Calculated properties

r²SCAN predicts that NaVTeO6 (R3) has a unit cell volume (hexagonal axes, Z = 3) of 304.6 Å³ and a volume per atom of 11.28 Å³.